First-principles data

* CuAgZn2 (space group P4/mmm): r2SCAN volume of the unit cell 55.88 Å³, number of atoms in the cell 4, volume per atom 13.97 Å³